DFT results

compound; symmetry; functional; result
Ru3Ag; I4/mmm; DFT-PBE; "conventional cell volume (8 atoms) 117.8 Å³; volume per atom 14.72 Å³"
TiHfO4; Pmmn; DFT-PBE; "conventional cell volume 128.5 Å³; number of atoms in the cell 12"
GeO2; I4/m; PET-OMat-S (machine-learned potential); conventional cell volume (24 atoms) 285.2 Å³
YAuIn5; P4/mmm; PET-OMAD-S (machine-learned potential); conventional cell volume (7 atoms) 166.2 Å³
SrTa2O6; Pnma; MS2; "conventional cell volume 472.3 Å³; number of atoms in the cell 36"
AlTaGe; I4mm; MS-B86bl; conventional cell volume (6 atoms) 97.06 Å³
B2 CsCl; -; DFT-PBEsol; conventional cell volume (2 atoms) 64.34 Å³
SnGeO4; Cmmm; DFT-PBEsol; conventional cell volume (12 atoms) 129.5 Å³
AgNa3Br4; Pm-3m; r2SCAN+rVV10; "conventional cell volume 199.4 Å³; number of atoms in the cell 8"
SnS2; Fd-3m; DFT (LDA); conventional cell volume (Z = 16) 1099 Å³
Fe2P2O7; C2/m; DFT-PBEsol; "conventional cell volume 239.6 Å³; number of atoms in the cell 22; volume per atom 10.89 Å³"
BiPr; P4/mmm; r2SCAN+rVV10; "conventional cell volume 61.88 Å³; number of atoms in the cell 2; volume per atom 30.94 Å³"
SrCaNi8Sn4; I422; DFT-r2SCAN; "conventional cell volume 464.8 Å³; number of formula units Z 2"
In2Pt4Y3; C2/m; DFT-r2SCAN; conventional cell volume (Z = 2) 390.2 Å³
Ru4TiSr2Ba4CsO18; P-3m1; r2SCAN+rVV10; conventional cell volume (30 atoms) 456.9 Å³
In5AlSb6; P3m1; DFT-r2SCAN; "conventional cell volume 410.4 Å³; number of formula units Z 1; volume per atom 34.20 Å³"